Calculated properties

hexagonal K3O in P63/mcm, #193 by r2SCAN+rVV10 => cell volume (8 atoms) 366.8 Å³
orthorhombic PdNi5Ge3 in Amm2, #38 by MACE-MPA-0 (machine-learned potential) (remark: doubtful: it relaxed to a cell whose proportions differ from the given one's by over 8%) => cell volume V 231.1 Å³, number of formula units Z 2
orthorhombic ZrHf2GeO8 in C222, #21 by MACE-MPA-0 (machine-learned potential) => cell volume 324.7 Å³, number of formula units Z 2
cubic uranium trialuminide (UAl3) in Pm-3m, #221 by SevenNet-0 (machine-learned potential) => volume of the unit cell (4 atoms) 77.37 Å³, volume per atom 19.34 Å³
monoclinic WPbBa2O6 in C2/m, #12 by SevenNet-0 (machine-learned potential) => volume of the conventional unit cell (Z = 2) 336.6 Å³
orthorhombic VHfGe2 in Imm2, #44 by r2SCAN+SOC => cell volume V 142.2 Å³, number of formula units Z 2, volume per atom 17.77 Å³
Y(OH)Se·2H2O in Amm2 by r2SCAN+rVV10 => unit cell volume 218.8 Å³, number of atoms in the cell 20
rock-salt YSe in Fm-3m by DFT (r2SCAN) => unit cell volume 191.0 Å³, number of formula units Z 4
tetragonal Ga4YN5 in I4/m, #87 by DFT (PBEsol) => volume of the conventional unit cell 211.1 Å³, number of atoms in the cell 20, volume per atom 10.55 Å³
tetragonal NiCoSi4 in P4/mmm, #123 by revPBE => volume of the unit cell (6 atoms) 79.32 Å³
trigonal ordered Ga0.5Al0.5As in P3m1, #156 by SevenNet-0+D3(BJ) (machine-learned potential) => volume of the conventional unit cell (4 atoms) 91.53 Å³
rock-salt barium sulfide in Fm-3m, #225 by DFT (PBE) => unit cell volume 265.7 Å³, number of atoms in the cell 8, volume per atom 33.21 Å³
trigonal Al2PSb in P3m1, #156 by SCAN => unit cell volume 98.46 Å³, number of formula units Z 1
K2PbHgCl6 in R3 by LAK => unit cell volume (hexagonal axes) 934.4 Å³, number of atoms in the cell 30
tetragonal CmSi2 in I41/amd, #141 by DFT (PBEsol) => cell volume V (12 atoms) 220.3 Å³
Ar2K2PtS2 in Cmmm by DFT (r2SCAN) => volume of the unit cell 412.9 Å³, number of formula units Z 2, volume per atom 29.49 Å³
triclinic Ni5Mn2Ca2F18 in P-1, #2 by PBE+U => cell volume V 340.5 Å³, number of atoms in the cell 27, volume per atom 12.61 Å³
tetragonal ZnCd4S4Te in I-4m2, #119 by DFT (PBEsol) => unit cell volume 503.4 Å³, number of formula units Z 2
hexagonal PbPt in P63/mmc, #194 by OFR2 => cell volume V 87.96 Å³, number of atoms in the cell 4
rhombohedral BiAt3 in R-3, #148 by rev-vdW-DF2 => conventional cell volume (hexagonal axes, Z = 6) 1091 Å³
hexagonal AlInSc2O6 in P-6m2, #187 by DFT (PBEsol) => unit cell volume 116.3 Å³, number of formula units Z 1
triclinic S3O5F6 in P1, #1 by r2SCAN+D4 => volume of the unit cell 197.5 Å³, number of atoms in the cell 14, volume per atom 14.11 Å³
rhombohedral AlGaIn2O6 in R3, #146 by DFT (PBEsol) => unit cell volume (hexagonal axes) 318.7 Å³, number of formula units Z 3, volume per atom 10.62 Å³
hexagonal GaLi4Ge in P6/mmm, #191 by DFT (r2SCAN) => unit cell volume 88.74 Å³, number of formula units Z 1
monoclinic Al4GdNd3O12 in Pm, #6 by PBE+U => unit cell volume (20 atoms) 217.0 Å³, volume per atom 10.85 Å³
trigonal GaInNSb in P3m1, #156 by DFT (PBE) => conventional cell volume (Z = 1) 89.79 Å³
monazite-type bismuth phosphate in P21/c, #14 by DFT (r2SCAN) => conventional cell volume 297.1 Å³, number of atoms in the cell 24
hexagonal lanthanum bromide by PET-MAD-S 1.6 (machine-learned potential) => unit-cell volume (8 atoms) 252.3 Å³
orthorhombic BC2As in Pmm2, #25 by PET-MAD-S 1.6 (machine-learned potential) => unit-cell volume 36.46 Å³, number of formula units Z 1
monoclinic CaN6 in P21/m, #11 by vdW-DF3-opt2 => volume of the conventional unit cell (Z = 2) 177.8 Å³
omega-Nb in P6/mmm by DFT (r2SCAN) => unit cell volume 55.01 Å³, number of atoms in the cell 3
tetragonal OsO2Br2 in I4/mmm, #139 by r2SCAN+rVV10 => unit cell volume (Z = 2) 205.6 Å³, volume per atom 20.56 Å³